Computed values

Within r2SCAN meta-GGA, CaSmCuCoO$_6$ (Cm) is found to have a formation energy of -2.03 eV per atom.

lithium strontium calcium arsenide (Li$_4$Sr$_3$CaAs$_4$) (P6$_3$mc) was studied in HSE06 hybrid DFT, where its calculated least direct gap equals 1.71 eV.

strontium thorium gold germanide (SrThAu$_2$Ge$_2$) (P-3m1) was studied in GGA-PBEsol, where its resistivity at 300 K of a square wire 8 nm wide equals 121.9 μΩ cm.

Within optB86b-vdW, a 2D sheet of Sn$_2$S$_3$Se (Cm) (N = 2 layers) (remark: doubtful) is found to have a surface ionization energy of 6.29 eV.

Ge$_3$Si$_3$N$_8$ (R3) (ε$_{biax}$ = -2.4% in the (10-10) plane, all other strains zero) was studied in PBE0@PBE, where its calculated smallest direct gap equals 5.900 eV.

Within GGA-PBE, CuAu-ordered AlGaAs$_2$ is found to have a calculated band gap of 0.85 eV.

half-Heusler HfPtGe was studied in PET-MAD-S 1.6+D3(BJ) (machine-learned potential), where its formation energy equals -1.06 eV per atom.

Within GFN1-xTB (tight binding), In3GaN4 (Pm) (-1% biaxial strain in the (010) plane) is found to have an energy relative to the unstrained cell of 1.444 meV/atom and a mean in-plane stress, positive in tension of -1.446 GPa.

Mg3ZnO4 (I4/mmm) (+1.2% biaxial strain in the (001) plane) was studied in GGA-PBEsol, where its lattice constant a equals 4.277 Å, its lattice constant c equals 8.389 Å, its density equals 4.379 g/cm³, its mean distance to the nearest neighbour equals 2.090 Å, its shortest distance from O to its first shell of neighbours equals 2.070 Å and its longest distance from O to its first shell of neighbours equals 2.138 Å.

Rb3WN3 (C2/m) was studied in GGA-PBE, where its density equals 4.87 g/cm³, its energy above competing phases equals 57 meV/atom and its cohesive energy equals 4.11 eV/atom.

Within r2SCAN+rVV10, cesium lead tin bromide (Cs$_2$PbSnBr$_6$) (Fm-3m) is found to have a volume of 39.6 Å³ per atom.

Within GGA-PBEsol, rock-salt SrS ((001)-plane biaxial strain: -1.5%) is found to have a hole mass (harmonic mean over directions) of 0.492 m_e, a shear modulus (Hill average) of 36.35 GPa, a Young's modulus (Hill average) of 90.57 GPa, an energy relative to the unstrained cell of 5.495 meV/atom and a mean in-plane stress, positive in tension of -2.255 GPa.

intermetallic SrIr$_2$ (Fd-3m) was studied in DFT-LDA, where its volume equals 18.2 Å³ per atom.

B$_3$N$_2$P (Imm2) was studied in PET-OMAD-S (machine-learned potential) (remark: without LO-TO splitting), where its highest zone-center phonon frequency equals 1007 cm⁻¹.

Within r2SCAN meta-GGA, potassium sodium lead oxide (KNaPb$_2$O$_3$) (P1) is found to have a volume of 20.1 Å³ per atom.

GaSe:Cd (N_Cd = 10^17.5 cm⁻³, T$_{growth}$ = 600 °C, anion share = 1) was studied in HSE06 defect energies, where its acceptor level equals 0.256 eV.